Crystal	Symmetry	Theory	Remark	Result
CrFe$_{2}$O$_{6}$Zn	R3	r²SCAN+U	-	total magnetization per formula unit 2.0 Bohr magnetons
Cl$_{6}$Cu$_{2}$Mo	R3	rVV10	another spin order may be lower	magnetic moment per formula unit 2.00 μB
SScTa	P4/nmm	DFT (r2SCAN)	-	total magnetization per formula unit 0.00 Bohr magnetons
F$_{6}$GeMn	P-1	vdW-DF2	-	magnetic moment per formula unit 0.00 μB